Computed values

Formula  Space group  System  Functional  First-shell Pu bond distance (max.) [Å]  out-of-plane strain ε$_{⊥}$ for the (100) orientation [%]
PuGe  Pnma  +0.5% biaxial strain in the (100) plane  DFT-PBEsol  3.395  -0.503